Compound  Symmetry  Case  Theory  Remark  Result
tetragonal NbTa2W  P4/mmm  -  DFT-r2SCAN  -  formation energy -0.04 eV/atom
SrIrP  P213  -  r²SCAN + spin-orbit coupling  The undoped crystal's own electrons and holes change the coefficient by 10 μV/K or more up to 10²¹ per cm³ at 300 K, up to 10²¹ at 600 K and up to 10²¹ at 900 K, and the second set's often at heavier doping and lower temperature too. Those values hang on the overlap, and on giving electrons and holes the same relaxation time. r2SCAN can close a real gap. HSE06 gives these bands no gap  intrinsic carrier density at room temperature 1.3e+21 per cm³; intrinsic carrier density at 600 K 1.3e+21 per cm³; intrinsic carrier density at 900 K 1.3e+21 per cm³
monoclinic BrCY  C2/m  -  r²SCAN+rVV10  -  C_abs/V of a small sphere in water (400–700 nm) 22 μm²/μm³; C_abs/V of a small sphere in water (700–1350 nm) 15 μm²/μm³
triclinic Bi2In8Ir  P-1  -  DFT-r2SCAN  -  Drude plasma frequency 3.75 eV; rms band velocity at the Fermi level 6.23 ×10⁵ m/s; bulk resistivity × electron mean free path 23.5 ×10⁻¹⁶ Ω m²; lowest plasma frequency ωp 3.23 eV; max. plasma freq. 4.39 eV; resistivity–mean free path product along the best axis 17.5 ×10⁻¹⁶ Ω m²
InGaSe3  C2/m  -  r²SCAN+rVV10 shifted to the HSE06 gap  -  theoretical absorption onset relative to the band gap 0.18 eV; photon energy at which the direct absorption coefficient reaches 10 μm⁻¹ 2.38 eV; direct optical absorption coefficient α at λ = 589 nm 2.5 per μm; ideal PCE at 0.5 μm absorber thickness (direct transitions only) 25.8 %
cubic BiCl6Cs2Li  Fm-3m  -  r²SCAN+rVV10  -  electron density-of-states effective mass 2.7 mₑ; effective density of states in the conduction band at room temperature 1.1e+20 per cm³; E_CB2 − E_CB1 0.00 eV; hole effective mass 1.6 mₑ; density of states effective mass of holes 6.2 mₑ; effective valence band density of states (300 K) 3.9e+20 per cm³
monoclinic IrPd5  C2/m  in the IrNi5 lattice  DFT-PBEsol  doubtful  D(E) averaged from about 0.2 eV below to about 0.2 eV above EF 1.167 states/eV per atom
rhombohedral AgGa2La4  R-3m  -  DFT-r2SCAN  -  per-atom electron population of the occupied Ga(4s) states 1.2; centroid of the occupied Ga 4s PDOS (EF = 0) -5.77 eV; per-atom electron population of the occupied Ga(4p) states 2.3; centroid of the occupied Ga 4p PDOS (EF = 0) -1.11 eV